## Cl6IRb in R-3m
AM05 results
volume: 32.8 Å³/atom

## a-Si–Zr–O–N (37.3 at.% Si, 2 at.% Zr, 24.9 at.% O and 35.8 at.% N)
r2SCAN+rVV10 results
remark: a learned potential made the glass
density: 2.93 g/cm³

## Sb2Ti8Zn in C2/m
GGA-PBEsol results
bulk modulus: 115 GPa

## rhombohedral silver antimony telluride
r2SCAN+rVV10 results
reflectance (450 nm): 78 %
reflectance (550 nm): 76 %
reflectance (633 nm): 70 %
reflectance (650 nm): 68 %

## AgGa7La2 in P-4m2
r²SCAN results
interband ε2 (0.5 eV): 89
interband ε2 (0.75 eV): 63
interband ε2 (1 eV): 47
interband ε2 (1.25 eV): 42
interband ε2 (1.5 eV): 34
interband ε2 (2 eV): 29

## BO3Rh in R-3c
r2SCAN, quasi-harmonic to first order results
thermal expansion along c at 300 K by r2SCAN: 11.2 10⁻⁶/K

## Cd3Hg2S4Se in R3m, (0001) in-plane biaxial strain of +3%, no out-of-plane cell relaxation
Stillinger-Weber (force field) results
energy relative to the unstrained cell: 20.00 meV/atom
mean in-plane stress, positive in tension: 3.958 GPa

## BaGa5Pt2 in Immm
r²SCAN results
volume: 19.9 Å³/atom

## I2Pb2S2Sn in C2/m
HSE results
calculated band gap: 1.48 eV

## Ga3IrLa2 in Fmmm
r²SCAN results
width of hyperbolic range: 0.00 eV
mean interband ε2 from 800 to 2500 nm: 42

## La4YGa5 in P4/mmm, (110) surface, 10.3 Å film
PET-MAD-S 1.6 (machine-learned potential) results
surface energy: 0.80 J/m2

## As2O8SrV in C2/m
r2SCAN+U results
energy above hull: 30 meV/atom
density: 4.25 g/cm³

## MgMoTeO6 in P21212, Mg on Te's site
r2SCAN+rVV10 with HSE06 band edges results
remark: further charges may be stable
zero phonon line (electron capture at charge -1): 2.18 eV
relaxation energy (electron capture at charge -1): 1.39 eV
mean phonon energy (electron capture at charge -1): 52 meV
lower bound on the Huang Rhys factor (electron capture at charge -1): 26.5
classical barrier to nonradiative capture (electron capture at charge -1): 0.11 eV
emission peak if radiative (electron capture at charge -1): 0.79 eV

## Ca5F22Zr3 in P2_12_12
r²SCAN results
electron density of states mass: 29 m_e
effective density of conduction states at 300 K: 4e+21 per cm³
distance to the next conduction band: 0.00 eV
hole mass: 10 m_e
hole density of states mass: 10 m_e
effective density of valence states at 300 K: 8.2e+20 per cm³

## LiC2HO2 (110) in P-1, 8.9 Å thick
vdW-DF-C09 results
surface ionization energy: 6.55 eV

## Ag2As2BaCa in P-3m1, +2% (11-20) biaxial strain
GGA-PBEsol results
remark: doubtful: differences from other cells or methods may come from unequal k-meshes, smearings or other settings
lowest optical phonon at the zone centre (negative if imaginary): 31.43 cm⁻¹

## AuLa2Pd3 in Fmmm
r²SCAN results
states at the Fermi level per eV per atom of its element (La 5d): 0.62
states at the Fermi level per eV per atom of its element (La 4f): 0.060
states at the Fermi level per eV per atom of its element (Pd 4d): 0.20
states at the Fermi level per eV per atom of its element (Au 5d): 0.087

## strontium metaniobate in P2_1/c
r²SCAN results
mean Bader charge (Sr): 1.67 e
mean Bader charge (Nb): 2.86 e
mean Bader charge (O): -1.23 e

## TmMoO4F in C2/m, interstitial O
r2SCAN with HSE06 band edges results
remark: further charges may be stable
emission width at 300 K (hole capture at charge -2): 0.70 eV

## GeOZr3 in Cmcm
r²SCAN results
nearest neighbours (Zr–O): 2.23 Å
nearest neighbours (Zr–Ge): 2.74 Å

## Ba4Hf3O10 in I4/mmm, vanadium atom occupying a Hf lattice site, Wyckoff 4e, x = 0, y = 0, z = 0.14
r2SCAN with HSE06 band edges results
zero phonon line (electron capture at charge +1): 2.97 eV
relaxation energy (electron capture at charge +1): 0.90 eV
mean phonon energy (electron capture at charge +1): 72 meV
lower bound on the Huang Rhys factor (electron capture at charge +1): 12.5
emission peak if radiative (electron capture at charge +1): 2.07 eV

## GeO6Ti2 in P4_2/mnm, negative charge carriers (e⁻)
HSE06 + spin-orbit coupling results
Seebeck coefficient at 300 K (doping 1e+18 per cm³): -558 μV/K
Seebeck coefficient at 300 K (doping 1e+19 per cm³): -361 μV/K
Seebeck coefficient at 300 K (doping 1e+20 per cm³): -176 μV/K
Seebeck coefficient at 300 K (doping 1e+21 per cm³): -53 μV/K

## GaSe2 in P1, Ga vacancy, 1a (0, 0, 0)
r2SCAN+rVV10 with HSE06 band edges results
remark: further charges may be stable
zero phonon line (electron capture at charge -1): 1.05 eV
relaxation energy (electron capture at charge -1): 0.22 eV
mean phonon energy (electron capture at charge -1): 15 meV
lower bound on the Huang Rhys factor (electron capture at charge -1): 14.5
emission peak if radiative (electron capture at charge -1): 0.83 eV

## Cs3NpSc3Se8 in R-3m
r2SCAN+rVV10 results
sizes of spin moments (with spin-orbit coupling, Np): 2.89 μB